HSE06 run on ZnCN2 (zinc cyanamide) in No. 122 finished: cell volume = 430.1 Å³, number of atoms in the cell = 32
rVV10 run on MgGe2PbO5 in No. 156 finished: unit cell volume = 135.9 Å³, number of atoms in the cell = 9
SOGGA run on Ti2Ta2N3 in No. 139 finished: cell volume V = 154.1 Å³, number of atoms in the cell = 14, volume per atom = 11.01 Å³
r²SCAN run on Hf2AuSb3 in No. 115 finished: unit cell volume = 136.1 Å³, number of formula units Z = 1, volume per atom = 22.68 Å³
PBEsol run on NaSb in No. 123 finished: unit cell volume (Z = 1) = 50.19 Å³
PBE+D3(BJ) run on SbI3Cl5F3 in No. 1 finished: volume of the conventional unit cell (12 atoms) = 359.4 Å³
r²SCAN+rVV10 run on HgS (mercuric sulfide) in No. 70 finished: unit-cell volume = 1083 Å³, number of formula units Z = 16, volume per atom = 33.84 Å³
r²SCAN run on NaLiZnS2 in No. 156 finished: unit cell volume (5 atoms) = 90.61 Å³
r²SCAN+rVV10+SOC run on TiCuAl3 in No. 156 finished: cell volume = 81.51 Å³, number of formula units Z = 1
r²SCAN+rVV10 run on K3Fe3Cl13 in No. 3 finished: unit-cell volume (Z = 1) = 526.5 Å³
r²SCAN run on SrCrO2 in P4/mmm (remark: not the ground state; doubtful) finished: unit-cell volume = 55.84 Å³, number of atoms in the cell = 4, volume per atom = 13.96 Å³
PBEsol run on ZnTe (zinc telluride) finished: cell volume V (Z = 4) = 223.1 Å³
PET-OMat-S (machine-learned potential) run on CdHgZnSe3 in No. 156 finished: unit cell volume = 168.2 Å³, number of atoms in the cell = 6
vdW-DF2 run on PbO (lead monoxide) in No. 186 finished: unit-cell volume = 193.2 Å³, number of formula units Z = 4
MACE-MPA-0 (machine-learned potential) run on BaCa4Te5 in No. 12 finished: unit-cell volume = 702.5 Å³, number of formula units Z = 2
PET-OMat-S (machine-learned potential) run on HgZnSe2 in No. 156 finished: cell volume V = 325.4 Å³, number of formula units Z = 3